Simulation summary

A neutral Yb vacancy (V_Yb) in AlB2-type YbB2 (B-rich limit, 54-atom supercell) was studied in DFT-r2SCAN, where its formation energy equals 2.4 eV.
A neutral Mo vacancy (V_Mo) in Mo3S4 (P-1, No. 2) (Wyckoff position 2i (0.29, 0.5, 0.01), Mo-rich limit) was studied in DFT-r2SCAN, where its formation energy equals 0.0 eV.
Within DFT-r2SCAN, a neutral Mo-on-Al antisite (next to 9 Al and 3 Mo) in MoCuAl10 (P-1) (36-atom cell, from the pure elements) is found to have a formation energy of 0.1 eV.
Within DFT (LDA), neutral antisite Ga on the Se sublattice (Ga_Se) (site 2 of 3) in Ga8TeSe3S4 (Pm, No. 6) (32 atoms per supercell, pure elements as reference) (remark: doubtful: it includes the strain energy of another functional's geometry) is found to have a formation energy of 2.9 eV.
A neutral La vacancy (V_La) (site 5 of 5) in BiLa14Mg (P4/mmm, No. 123) (32 atoms per supercell, pure elements as reference) was studied in AM05 (remark: doubtful: it includes the strain energy of another functional's geometry), where its formation energy equals 1.7 eV.
Within DFT-r2SCAN, a neutral N vacancy (V_N) in CuPN2 (I-42d, No. 122) (N-rich growth conditions) is found to have a formation energy of 2.4 eV.
A neutral Ta vacancy (next to 1 C and 2 N) in Ta4CN (C2/m) (36-atom cell, from the pure elements) was studied in r2SCAN+D3(BJ)-ATM (remark: doubtful: it includes the strain energy of another functional's geometry), where its formation energy equals 3.4 eV.
A neutral Y vacancy (V_Y) in Cr2Y2C3 (C2/m, No. 12) (Y-rich growth conditions) was studied in DFT-r2SCAN, where its formation energy equals 3.8 eV.
A neutral S vacancy (site 3 of 3) in ZrSnS3Se (Cm) (36-atom cell, from the pure elements) was studied in PET-OMAD-S+D3(BJ) (machine-learned potential), where its formation energy equals 1.8 eV.